Simulation summary

Calculations on SnNbTe2 in P-6m2 with r2SCAN+rVV10 yield an energy above hull (E_hull) of 115 meV/atom, a cohesive energy of 4.15 eV atom⁻¹, a DOS at the Fermi level of 0.58 per eV per atom, an unrenormalized Sommerfeld coefficient γ0 of 5.44 mJ/(mol K²), a density of 6.88 g/cm^3 and an E_form (SOC) of -0.332 eV atom⁻¹.
With r2SCAN, we obtain for Ti2ZnN MAX phase a vibrational entropy S_vib at T = 50 K of 6.4 J/(mol K), a vibrational entropy S_vib at T = 100 K of 24.0 J/(mol K), a vibrational entropy S_vib at T = 200 K of 60.8 J/(mol K), a vibrational entropy S_vib at T = 298 K of 90.4 J/(mol K), a vibrational entropy S_vib at T = 600 K of 152.4 J/(mol K) and a vibrational entropy S_vib at T = 1000 K of 201.6 J/(mol K).
Calculations on Zr2CuAl3 in Cm with r2SCAN yield an energy above hull (E_hull) of 50 meV/atom, a cohesive energy of 4.86 eV atom⁻¹, a DOS at the Fermi level of 0.37 per eV per atom, an unrenormalized Sommerfeld coefficient γ0 of 5.16 mJ/(mol K²) and a density of 5.21 g/cm^3.
With r2SCAN, harmonic, at constant volume, we obtain for Ti3WN6 in Cmc21 an isochoric heat capacity at 298 K from r2SCAN harmonic lattice dynamics of 176 J/(mol K).
Calculations on Sr2Ca2BiSbO in I4mm with r2SCAN+rVV10 yield a vibrational entropy S_vib at T = 50 K of 34.3 J/(mol K), a vibrational entropy S_vib at T = 100 K of 99.4 J/(mol K), a vibrational entropy S_vib at T = 200 K of 196.0 J/(mol K), a vibrational entropy S_vib at T = 298 K of 260.4 J/(mol K), a vibrational entropy S_vib at T = 600 K of 378.7 J/(mol K) and a vibrational entropy S_vib at T = 1000 K of 466.9 J/(mol K).
With r2SCAN, we obtain for RuGa2 in No. 70 a vibrational entropy S_vib at T = 50 K of 5.7 J/(mol K), a vibrational entropy S_vib at T = 100 K of 26.4 J/(mol K), a vibrational entropy S_vib at T = 200 K of 64.8 J/(mol K), a vibrational entropy S_vib at T = 298 K of 91.8 J/(mol K), a vibrational entropy S_vib at T = 600 K of 142.2 J/(mol K) and a vibrational entropy S_vib at T = 1000 K of 180.0 J/(mol K).
Calculations on Co2Pd in No. 139 with r2SCAN yield an energy above hull (E_hull) of 64 meV/atom, a cohesive energy of 4.47 eV atom⁻¹, a DOS at the Fermi level of 0.80 per eV per atom, an unrenormalized Sommerfeld coefficient γ0 of 5.64 mJ/(mol K²) and a density of 10.07 g/cm^3.
Calculations on the (010) surface plane of VCr5 in No. 65 (slab thickness = 12.0 Å) with PBEsol+DMFT yield a Sommerfeld coefficient γ of 15.246 mJ/(mol K²).
With r2SCAN, we obtain for scheelite samarium vanadate (SmVO4) a Cv (T = 50 K) of 16.8 J/(mol K), a Cv (T = 100 K) of 48.6 J/(mol K), a Cv (T = 200 K) of 89.4 J/(mol K), a Cv (T = 298 K) of 111.0 J/(mol K), a Cv (T = 600 K) of 136.8 J/(mol K) and a Cv (T = 1000 K) of 144.6 J/(mol K).
Calculations on Zr2S in P-3m1 with PBEsol yield a S_298.15 of 87.00 J/(mol K).
Calculations on FeZn6 in No. 225 ((111) in-plane biaxial strain of +2%) with PBEsol+DMFT yield a Sommerfeld coefficient γ of 14.637 mJ/(mol K²).
Calculations on Ba2LaF8 in No. 139 with r2SCAN yield an energy above hull (E_hull) of 54 meV/atom, a cohesive energy of 5.25 eV atom⁻¹, a DOS at the Fermi level of 0.50 per eV per atom, an unrenormalized Sommerfeld coefficient γ0 of 12.9 mJ/(mol K²) and a density of 5.52 g/cm^3.
With PBEsol+DMFT, we obtain for ordered Ta0.5Nb0.5Co5 in No. 12 a Sommerfeld coefficient γ of 56.580 mJ/(mol K²).
Calculations on Cu2Mn3O8 in No. 12 with r2SCAN+U yield a Cv (T = 50 K) of 20 J/(mol K), a Cv (T = 100 K) of 73 J/(mol K), a Cv (T = 200 K) of 173 J/(mol K), a Cv (T = 298 K) of 234 J/(mol K), a Cv (T = 600 K) of 296 J/(mol K) and a Cv (T = 1000 K) of 313 J/(mol K).
Calculations on ZrPd5Al4 in P4/mmm with r2SCAN yield an energy above hull (E_hull) of 47 meV/atom, a cohesive energy of 4.91 eV atom⁻¹, a DOS at the Fermi level of 0.42 per eV per atom, an unrenormalized Sommerfeld coefficient γ0 of 10.0 mJ/(mol K²) and a density of 8.11 g/cm^3.
Calculations on MoV2 in No. 227 with PBEsol yield a min. optical phonon freq. at Γ (imag. as negative) of 183.8 cm⁻¹, an isotropically averaged linear thermal expansion coefficient (TEC) at 300 K of 5.617 10⁻⁶/K, an overall Grueneisen parameter (T = 300 K) of 1.401, an isobaric heat capacity at 300 K of 70.02 J/(mol K) and a S_298.15 of 82.65 J/(mol K).
With r2SCAN+rVV10, we obtain for Tl2CrPaSe4 in No. 10 an energy above hull (E_hull) of 43 meV/atom, a cohesive energy of 4.21 eV atom⁻¹, a DOS at the Fermi level of 0.29 per eV per atom, an unrenormalized Sommerfeld coefficient γ0 of 5.52 mJ/(mol K²), a density of 7.82 g/cm^3 and an E_form (SOC) of -0.918 eV atom⁻¹.
With r2SCAN+rVV10, we obtain for PrCoSi in No. 129 an energy above hull (E_hull) of 0.0 meV/atom, a DOS at the Fermi level of 0.31 per eV per atom, an unrenormalized Sommerfeld coefficient γ0 of 2.16 mJ/(mol K²), a density of 6.59 g/cm^3 and a net moment of the non-4f electrons of 0.00 μB per formula unit.
Calculations on Na6AgCl8 in No. 225 with r2SCAN yield an energy above hull (E_hull) of 16 meV/atom, a cohesive energy of 3.08 eV atom⁻¹, a DOS at the Fermi level of 0.42 per eV per atom, an unrenormalized Sommerfeld coefficient γ0 of 14.8 mJ/(mol K²) and a density of 2.53 g/cm^3.
Calculations on Ba3Sr2CaTe6 in No. 12 with r2SCAN+rVV10 yield a Cv (T = 50 K) of 172 J/(mol K), a Cv (T = 100 K) of 256 J/(mol K), a Cv (T = 200 K) of 287 J/(mol K), a Cv (T = 298 K) of 294 J/(mol K), a Cv (T = 600 K) of 298 J/(mol K) and a Cv (T = 1000 K) of 299 J/(mol K).
Calculations on SrRh5As2 in No. 71 with r2SCAN, quasi-harmonic to first order, at constant pressure, with the electrons' part, if any yield a heat capacity at constant pressure at 300 K (r2SCAN) of 196.8 J/(mol K).
Calculations on HfW2VC4 in No. 123 with PBEsol+DMFT yield a Sommerfeld coefficient γ of 10.288 mJ/(mol K²).
Calculations on dolomite-type SrMg(CO3)2 with r2SCAN yield a vibrational entropy S_vib at T = 50 K of 15 J/(mol K), a vibrational entropy S_vib at T = 100 K of 51 J/(mol K), a vibrational entropy S_vib at T = 200 K of 121 J/(mol K), a vibrational entropy S_vib at T = 298 K of 177 J/(mol K), a vibrational entropy S_vib at T = 600 K of 304 J/(mol K) and a vibrational entropy S_vib at T = 1000 K of 416 J/(mol K).
Calculations on YbRhIn2 in No. 63 with r2SCAN yield an energy above hull (E_hull) of 0.0 meV/atom, a cohesive energy of 3.74 eV atom⁻¹, a DOS at the Fermi level of 0.75 per eV per atom, an unrenormalized Sommerfeld coefficient γ0 of 7.08 mJ/(mol K²), a density of 9.67 g/cm^3 and an E_form (SOC) of -0.683 eV atom⁻¹.
With r2SCAN, we obtain for WC-type VN in P-6m2 an isotropically averaged linear thermal expansion coefficient (TEC) at 300 K of 4.648 10⁻⁶/K, an overall Grueneisen parameter (T = 300 K) of 1.540, an isobaric heat capacity at 300 K of 33.10 J/(mol K) and a S_298.15 of 21.04 J/(mol K). In the lab, VN (Fm-3m) shows a linear thermal expansion coefficient of 9.2 10⁻⁶/K (293 to 1373 K) and a standard entropy of 37.3 J/(mol K) (298 K). In the lab, VN (rock salt, Fm-3m) shows a heat capacity of 38 J/(mol K).
With PBEsol+DMFT, we obtain for PdAlO2 in No. 166 a Sommerfeld coefficient γ of 1.380 mJ/(mol K²).
With PBEsol+DMFT, we obtain for Y3Fe2Au in No. 123 (remark: doubtful: the cell's symmetry or starting geometry may have kept it from a lower structure) a Sommerfeld coefficient γ of 109.92 mJ/(mol K²).
With r2SCAN, we obtain for NiRhPt in Cmcm an energy above hull (E_hull) of 39 meV/atom, a cohesive energy of 5.31 eV atom⁻¹, a DOS at the Fermi level of 1.06 per eV per atom, an unrenormalized Sommerfeld coefficient γ0 of 7.50 mJ/(mol K²), a density of 14.73 g/cm^3 and an E_form (SOC) of -0.048 eV atom⁻¹.
With PET-OMAD-S (machine-learned potential), we obtain for Ti2WCu in No. 123 a min. optical phonon freq. at Γ (imag. as negative) of 140.3 cm⁻¹, an isotropically averaged linear thermal expansion coefficient (TEC) at 300 K of 9.476 10⁻⁶/K, an overall Grueneisen parameter (T = 300 K) of 1.610, an isobaric heat capacity at 300 K of 94.80 J/(mol K) and a S_298.15 of 128.36 J/(mol K).
With r2SCAN+rVV10, we obtain for He in Fm-3m a vibrational entropy S_vib at T = 50 K of 57.9 J/(mol K), a vibrational entropy S_vib at T = 100 K of 75.1 J/(mol K), a vibrational entropy S_vib at T = 200 K of 92.4 J/(mol K), a vibrational entropy S_vib at T = 298 K of 102.3 J/(mol K), a vibrational entropy S_vib at T = 600 K of 119.8 J/(mol K) and a vibrational entropy S_vib at T = 1000 K of 132.5 J/(mol K).
With PBEsol+DMFT, we obtain for L12 PtNi3 in No. 221 a Sommerfeld coefficient γ of 38.636 mJ/(mol K²).
With r2SCAN+rVV10, we obtain for Te3Se in C2/m an energy above hull (E_hull) of 98 meV/atom, a cohesive energy of 2.47 eV atom⁻¹, a DOS at the Fermi level of 0.51 per eV per atom, an unrenormalized Sommerfeld coefficient γ0 of 4.80 mJ/(mol K²), a density of 6.48 g/cm^3 and an E_form (SOC) of 0.080 eV atom⁻¹.